Simulation summary

According to PBEsol, Ag<sub>3</sub>Hf<sub>3</sub>Hg<sub>2</sub>MgTi<sub>3</sub> (Cmm2) has a volume of the conventional unit cell (Z = 2) of 446.8 Å³ and a volume per atom of 18.62 Å³. According to r²SCAN+rVV10, LiBr·H2O (Pmma) has a conventional cell volume of 124.7 Å³ and a number of atoms in the cell of 10.